Simulation summary

Crystal, Symmetry, Theory, Result
CrLiCl4, "Imma, no. 74", r2SCAN+U, rms vibrational amplitude of lithium along a single axis at T = 0 K 0.102 angstrom; rms vibrational amplitude of chromium along a single axis at T = 0 K 0.045 angstrom; rms vibrational amplitude of chlorine along a single axis at T = 0 K 0.057 angstrom
NiMn2O6, P-31m, r2SCAN+U, rms vibrational amplitude of nickel along a single axis at T = 0 K 0.038 angstrom; rms vibrational amplitude of manganese along a single axis at T = 0 K 0.037 angstrom; rms vibrational amplitude of oxygen along a single axis at T = 0 K 0.054 angstrom